{"compound": "rhombohedral Cd1 Ga1 S1 Sb1", "space_group": "R3m", "method": "r2SCAN+rVV10", "cell volume V (hexagonal axes, 12 atoms) [Å³]": 321.2}
{"compound": "trigonal ordered Ge0.875Si0.125", "space_group": "P3m1", "method": "DFT-PBEsol", "unit cell volume [Å³]": 179.1, "number of atoms in the cell": 8}
{"compound": "ScVN2", "space_group": "Fd-3m", "method": "DFT-r2SCAN", "volume of the conventional unit cell (64 atoms) [Å³]": 643.2}
{"compound": "trigonal Cd5 O6 Zn1", "space_group": "P-3m1", "method": "PBE+D4", "conventional cell volume [Å³]": 152.9, "number of atoms in the cell": 12, "volume per atom [Å³]": 12.74}
{"compound": "cubic scandium phosphide", "space_group": "F-43m", "method": "PET-MAD-S 1.6+D3(BJ) (machine-learned potential)", "unit cell volume (8 atoms) [Å³]": 204.4}
{"compound": "trigonal Al1 As1 In1 Sb1", "space_group": "P3m1", "method": "SCAN", "volume of the unit cell [Å³]": 114.7, "number of formula units Z": 1, "volume per atom [Å³]": 28.68}
{"compound": "orthorhombic Mo1 Si1", "space_group": "Cmcm", "method": "revTPSS", "cell volume [Å³]": 111.5, "number of atoms in the cell": 8}
{"compound": "Cd4Hg2S3Te3", "space_group": "Cm", "method": "DFT-HSE06", "unit cell volume (Z = 2) [Å³]": 726.5, "volume per atom [Å³]": 30.27}
{"compound": "rhombohedral Cr1 N5 Ta3 V1", "space_group": "R3m", "method": "DFT-PBEsol", "unit-cell volume (hexagonal axes, 30 atoms) [Å³]": 292.0}
{"compound": "rhombohedral Al1 In2 N5 Sc2", "space_group": "R3m", "method": "DFT-PBE", "unit-cell volume (hexagonal axes) [Å³]": 347.6, "number of formula units Z": 3}
{"compound": "tetragonal lanthanum dichloride", "space_group": "I4/mmm", "method": "DFT-PBE", "cell volume V [Å³]": 178.6, "number of formula units Z": 2}
{"compound": "orthorhombic Co2 Ir1 Si6", "space_group": "Immm", "method": "DFT-PBE", "conventional cell volume (18 atoms) [Å³]": 246.6}
{"compound": "In7Ir9S24", "space_group": "R3", "method": "r2SCAN+rVV10", "cell volume V (hexagonal axes) [Å³]": 2242, "number of formula units Z": 3}
{"compound": "hexagonal Bi1 Ga1 Mn6", "space_group": "P-6m2", "method": "PET-OMat-S (machine-learned potential)", "cell volume V (Z = 1) [Å³]": 109.9}
{"compound": "monoclinic Ca2 O2 Sb2 Se3", "space_group": "C2/m", "method": "SevenNet-l3i5 (machine-learned potential)", "conventional cell volume (Z = 2) [Å³]": 416.1, "volume per atom [Å³]": 23.12}
{"compound": "h-BN-type zinc oxide", "space_group": "P63/mmc", "method": "DFT-HSE06", "unit cell volume (4 atoms) [Å³]": 46.03, "volume per atom [Å³]": 11.51}